Computed values

Task: estimate the r2SCAN meta-GGA result for SrEr2O4 [Pnma] (at 600 K).
Answer: intragranular κ_lat along the a axis (grain size 100 nm) 1.6 W/m-K, b-axis lattice thermal conductivity of a single 100 nm grain 3.7 W/m-K and intragrain lattice thermal conductivity along c for a grain size of 100 nm 1.6 W/m-K

Task: estimate the r2SCAN meta-GGA result for SrMg2H6 [P4/mmm] (at 8 GPa).
Answer: volumetric strain -13.28 %

Q: What does DFT-LDA give for scandium substituting for tungsten in WAlO4 (tungsten aluminum oxide) [No. 65] (sublattice concentration 1/4) (remark: doubtful: it includes the strain energy of another functional's geometry)?
A: The ΔE_sub is -3.07 eV.

Q: What does r2SCAN meta-GGA give for Nb5Ni4P4 [I4/m]?
A: The bulk modulus is 228 GPa.

Task: estimate the r2SCAN meta-GGA result for Chevrel-phase Mo3Se4 (evaluated at temperature T = 600 K) (remark: metallic, and in good metals electrons carry most of the heat; the lattice part leaves out scattering by electrons, so may be too high).
Answer: κL 1.8 W/m-K, lattice thermal conductivity without isotope scattering 1.8 W/m-K, lattice thermal conductivity κL for 100 nm grains 1.3 W/m-K, thermal diffusivity due to phonons 0.99 mm²/s, isochoric heat capacity Cv 1.84 MJ/(m³ K) and mode-heat-capacity-weighted average anharmonic linewidth as a percentage of frequency 3.8

Q: What does HSE06 hybrid DFT give for lead substituting for zirconium in rock-salt ZrC [No. 225] (sublattice concentration 1/16)?
A: The ΔE_sub is 8.03 eV.

Task: estimate the r2SCAN meta-GGA result for intermetallic BaCa2MgAg4 [No. 166].
Answer: reflectance at 450 nm 75 %, reflectance at 550 nm 78 %, reflectance at 633 nm 69 % and reflectance at 650 nm 68 %

Task: estimate the r2SCAN meta-GGA result for CsCu3Sc2S5 (cesium copper scandium sulfide) [No. 63].
Answer: energy above the convex hull 3 meV/atom, cohesion energy 4.55 eV atom⁻¹ and crystal density 4.49 g/cm3

Task: estimate the r2SCAN meta-GGA result for BaTh(PO4)2 [No. 15].
Answer: hole mass along the b-axis 4.1 m0, hole eff. mass (3° from c) 5.2 m0 and hole effective mass mh* at 3° from the (100) normal 28 m0

Q: What does r2SCAN meta-GGA give for Sr2Ti7O16 (strontium titanium oxide) [No. 148]?
A: The one-dimensional r.m.s. amplitude of vibration of strontium atoms at 0 K is 0.036 angstrom, the one-dimensional r.m.s. amplitude of vibration of titanium atoms at 0 K is 0.041 angstrom and the one-dimensional r.m.s. amplitude of vibration of oxygen atoms at 0 K is 0.054 angstrom.

Q: What does r2SCAN+rVV10 give for ordered Sb2Se2.5S0.5 [No. 11]?
A: The mean atomic volume is 27.1 Å³/atom.

Task: estimate the r2SCAN meta-GGA result for intermetallic DyZnAl [No. 194].
Answer: dysprosium 5d density of states at the Fermi energy per eV per dysprosium atom 1.23, zinc 3d density of states at the Fermi energy per eV per zinc atom 0.026 and aluminum 3p density of states at the Fermi energy per eV per aluminum atom 0.42

Q: What does r2SCAN+rVV10 give for CoAu2Te5 (cobalt gold telluride) [No. 11]?
A: The crystal density is 9.07 g/cm3, the energy above the convex hull of competing phases is 37 meV/atom, the cohesion energy is 3.22 eV atom⁻¹ and the D(EF) is 0.36 per eV per atom.

Q: What does r2SCAN+rVV10 give for CoGe(100) on top of CuBSe2(110)?
A: The smallest cross-interface atomic separation is 2.08 angstrom and the interface dipole potential is 0.33 eV.

Q: What does vdW-DF3-opt1 give for intermetallic TaPtZn2 [No. 99]?
A: The N(E) within ~0.2 eV of EF is 0.333 states/eV per atom and the mean Fermi velocity ⟨vF⟩ is 5.364 10⁵ m/s.

Task: estimate the r2SCAN meta-GGA result for Ti8In4CN3 [No. 164].
Answer: imaginary part of the interband dielectric function at 0.5 eV 46, imaginary part of the interband dielectric function at 0.75 eV 33, imaginary part of the interband dielectric function at 1 eV 28, imaginary part of the interband dielectric function at 1.25 eV 25, imaginary part of the interband dielectric function at 1.5 eV 24 and imaginary part of the interband dielectric function at 2 eV 22

Task: estimate the r2SCAN+rVV10 shifted to the HSE06 gap result for NpIBr6 [No. 12].
Answer: computed energy difference ΔE (absorption onset minus band gap) 0.01 eV, lowest photon energy with direct absorption coefficient α_dir ≥ 10 μm⁻¹ 2.13 eV, direct contribution to the absorption coefficient at 589 nm 8.4 per μm and ideal PCE at 0.5 μm absorber thickness (direct transitions only) 28.2 %

Task: estimate the r2SCAN meta-GGA result for intermetallic Mg4PdAg2In [No. 166].
Answer: resistivity–mean free path product along the worst axis 12.2 ×10⁻¹⁶ Ω m²

Q: What does r2SCAN meta-GGA give for Y3IrCu3 [C2/m]?
A: The heat of formation is -0.39 eV atom⁻¹.

Q: What does r2SCAN meta-GGA give for Lu3BC3 [Cmcm]?
A: The a-axis resistivity at 300 K is 47 uOhm cm, the ρ (I ∥ b) at 300 K is 49 uOhm cm and the resistivity ρc at T = 300 K is 42 uOhm cm.

Task: estimate the r2SCAN meta-GGA result for ScIr3B3 [P63/m].
Answer: bulk modulus 184 GPa

Q: What does PBEsol+U give for CuNO3 [No. 167] (remark: without LO-TO splitting)?
A: The highest-frequency Γ mode without LO–TO splitting is 1294 cm^-1.

Q: What does r2SCAN+U give for Mn2InTaO6 (manganese indium tantalum oxide) [No. 146] (evaluated at temperature T = 300 K)?
A: The phonon frequency below which 50% of the heat is carried for a grain size of 100 nm is 71 cm^-1 and the phonon frequency below which 90% of the heat is carried for a grain size of 100 nm is 198 cm^-1.

Task: estimate the DFT (PBEsol) result for Ga2Al2P3Sb [C2].
Answer: minimum optical phonon frequency ω_min at the Γ point (imaginary modes negative) 86.97 cm^-1

Q: What does r2SCAN meta-GGA give for intermetallic RuPt2Al3 [No. 123]?
A: The average QTAIM atomic volume of Ru is 22.3 Å3, the average QTAIM atomic volume of Pt is 23.3 Å3 and the average QTAIM atomic volume of Al is 4.9 Å3.

Q: What does r2SCAN meta-GGA give for BaZnBe2(BO3)2F2 [No. 147]?
A: The energy spacing of the two uppermost valence bands is 0.13 eV.

Task: estimate the r2SCAN meta-GGA result for IrGaSi6 (iridium gallium silicide) [No. 148].
Answer: computed bandgap 0.67 eV

Task: estimate the r2SCAN meta-GGA result for Nb4AlC2 (niobium aluminum carbide) [No. 63].
Answer: bulk modulus 215 GPa

Q: What does r2SCAN+rVV10 and r2SCAN give for ScI3 (scandium iodide) [No. 148]?
A: The frequency of the strongest IR mode is 184 cm^-1, the band strength A of the most intense IR absorption is 783 km/mol, the total IR intensity is 953 km/mol and the maximum polar LO phonon wavenumber is 274 cm^-1.

Task: estimate the r2SCAN meta-GGA result for the (111) surface of Mg2Ge3O8 [C2/m] (ending in O over GeO, from the bulk band edges).
Answer: surface ionization potential 7.99 eV

Q: What does DFT (PBEsol) give for SrMgCu2Zn2 [P-3m1] (on the lattice of SrMgAu2Zn2)?
A: The minimum optical phonon frequency ω_min at the Γ point (imaginary modes negative) is 68.06 cm^-1.

Q: What does r2SCAN meta-GGA give for amorphous 59.5In2O3·20.7Ga2O3·19.8SnO2 (remark: a learned potential made the glass)?
A: The low-frequency dielectric constant is 15.482.